Calculated properties

Sc3ZnN [R-3c] / DFT (r2SCAN) (remark: metallic, and in good metals electrons carry most of the heat) / shear wave velocity 4.25 km/s / Debye-averaged speed of sound 4.70 km/s / TD 547 K / amorphous limit of the lattice thermal conductivity 1.3 W/(m·K)